First-principles data

crystal & space group & functional & remark & result \\
\hline
Pa3AsN4 & #123 & r2SCAN & - & unit cell volume (8 atoms) 129.2 Å³; volume per atom 16.15 Å³ \\
Zn4MnTe4S & #82 & r2SCAN+rVV10 & - & unit cell volume (20 atoms) 533.0 Å³ \\
Ni31Ge6Si6 & P3 & r2SCAN & - & cell volume V 473.4 Å³; number of formula units Z 1 \\
ScHOSe & #11 & MACE-MPA-0+D3(BJ) (machine-learned potential) & - & volume of the unit cell 111.8 Å³; number of atoms in the cell 8 \\
Sr3Au4Ge4 & #71 & r2SCAN & - & cell volume (Z = 2) 517.9 Å³ \\
WCo4Al3 & I4/mmm & HSE06 & - & cell volume V (16 atoms) 193.8 Å³; volume per atom 12.11 Å³ \\
MgTaOs2 & #123 & HSE06 & - & unit cell volume 61.37 Å³; number of formula units Z 1; volume per atom 15.34 Å³ \\
Al2BAs3 & #156 & MACE-MPA-0 (machine-learned potential) & - & volume of the unit cell 122.9 Å³; number of atoms in the cell 6; volume per atom 20.48 Å³ \\
AgTeSe2 & #123 & r2SCAN+rVV10 & - & cell volume V (4 atoms) 93.72 Å³; volume per atom 23.43 Å³ \\
LaAgZn & #62 & r2SCAN & - & cell volume V 279.0 Å³; number of atoms in the cell 12; volume per atom 23.25 Å³ \\
CuCNTe & #186 & PBEsol+D3 & - & unit-cell volume (8 atoms) 183.3 Å³; volume per atom 22.91 Å³ \\
TaTi3Ru4 & #229 & r2SCAN & - & conventional cell volume 236.8 Å³; number of atoms in the cell 16; volume per atom 14.80 Å³ \\
CrAu5 & #47 & PBEsol & doubtful: it relaxed to a cell whose proportions differ from the given one's by over 8% & volume of the conventional unit cell (6 atoms) 99.67 Å³ \\
CrZr7(P2O7)8 & P-1 & PBE0 & - & unit cell volume (80 atoms) 1164 Å³; volume per atom 14.55 Å³ \\
Pd3Ga & #63 & r2SCAN & - & cell volume (Z = 4) 236.0 Å³; volume per atom 14.75 Å³ \\
Na4ZnO3 & #9 & r2SCAN+U & - & volume of the unit cell 469.4 Å³; number of formula units Z 4; volume per atom 14.67 Å³ \\
MgZnI4 & #10 & MACE-MPA-0+D3(BJ) (machine-learned potential) & - & conventional cell volume 195.0 Å³; number of atoms in the cell 6 \\
Hf2AlC MAX phase & #194 & PET-OMAD-S (machine-learned potential) & - & unit-cell volume (8 atoms) 130.2 Å³ \\
ZrTiVSi3 & #38 & PET-OMat-S (machine-learned potential) & - & conventional cell volume 187.3 Å³; number of atoms in the cell 12; volume per atom 15.61 Å³ \\
SrAlSi & #187 & r2SCAN & - & unit cell volume 74.58 Å³; number of formula units Z 1; volume per atom 24.86 Å³ \\
SrSn6 & #166 & r2SCAN+rVV10 & - & unit cell volume (hexagonal axes) 726.4 Å³; number of atoms in the cell 21; volume per atom 34.59 Å³ \\
TiWMoSi6 & #42 & r2SCAN & - & unit cell volume (36 atoms) 488.6 Å³ \\
PbBiNi2O6 & #146 & r2SCAN+U & - & conventional cell volume (hexagonal axes) 361.2 Å³; number of atoms in the cell 30; volume per atom 12.04 Å³ \\
Ca5Rh2Au & #140 & r2SCAN & - & unit cell volume (Z = 4) 822.7 Å³ \\